{"compound": "trigonal barium ruthenate (BaRuO3)", "space_group": "P3m1", "method": "r²SCAN shifted to the HSE06 gap", "n(0)": 2.77, "electronic contribution to the dielectric constant": 7.69, "double refraction at long wavelengths": 1.410, "589 nm birefringence": 1.229, "photon energy hν at the 1 per micron onset of direct absorption [eV]": 1.68, "theoretical E_onset − Eg [eV]": 0.21}
{"compound": "NaZnBi", "space_group": "Pnma", "method": "r²SCAN+rVV10", "volume [A^3/atom]": 24.9}
{"compound": "tetragonal Au1 Fe2 V2", "space_group": "P4/mbm", "method": "r²SCAN", "reflectivity for light of wavelength 450 nm [%]": 57, "reflectivity for light of wavelength 550 nm [%]": 58, "reflectivity for light of wavelength 633 nm [%]": 57, "reflectivity for light of wavelength 650 nm [%]": 57}
{"compound": "Zr5FeRh2", "space_group": "Pbam", "method": "r²SCAN", "DOS at the Fermi level [per eV per atom]": 0.68}
{"compound": "monoclinic Ba1 Bi2 Pd2", "space_group": "P21/m", "method": "r²SCAN+rVV10", "elastic modulus c11 [GPa]": 104, "elastic modulus c13 [GPa]": 61.8, "elastic modulus c23 [GPa]": 57.5, "elastic modulus c33 [GPa]": 99.2}
{"compound": "trigonal B12 Eu1 H12", "space_group": "P31c", "method": "r²SCAN", "CBM effective mass [m₀]": 4.60}
{"compound": "AgSbSe2", "space_group": "C2/c", "method": "r²SCAN+rVV10", "minimum silver–selenium bond distance d_min [Å]": 2.61, "minimum antimony–selenium bond distance d_min [Å]": 2.65}
{"compound": "tetragonal scandium disilicide (ScSi2)", "space_group": "I41/amd", "method": "r²SCAN", "lightness in the CIE L*a*b* color space": 77, "a* value": 0.00, "CIELAB b*": 3, "chroma C*": 3}